DFT results

Formula; Symmetry; Functional; Result
YZrTiN3; P3m1; GGA-PBEsol; "shear modulus 154 GPa; Young's modulus 379 GPa"
K2MoH7; C2/c, monoclinic; r²SCAN; "shear modulus 25.8 GPa; Young's modulus 63.6 GPa; Poisson ratio 0.23; density 2.74 g/cm³; hydrostatic bulk modulus 38.9 GPa; universal anisotropy index 0.62"
Zr3Zn; Pm-3m, cubic; r²SCAN; "shear modulus 49 GPa; Young's modulus 126 GPa"
CoSi; C2/m, monoclinic; r²SCAN; "shear modulus 118 GPa; Young's modulus 299 GPa"
Mg2Rh3Si; R-3m, rhombohedral; r²SCAN; "shear modulus 68 GPa; Young's modulus 178 GPa"
Pt6B; Fddd, orthorhombic; r²SCAN; "shear modulus 33.5 GPa; Young's modulus 96.1 GPa; Poisson ratio 0.44; density 19.4 g/cm³; hydrostatic bulk modulus 245 GPa; universal anisotropy index 1.4"
Ta5NbC6; C2/m, monoclinic; GGA-PBEsol; "shear modulus 230 GPa; Young's modulus 563 GPa"
La8FeNi2; C2/m; r²SCAN; "shear modulus 10.8 GPa; Young's modulus 28.4 GPa; Poisson ratio 0.31; density 6.10 g/cm³; hydrostatic bulk modulus 25.3 GPa; universal anisotropy index 0.86"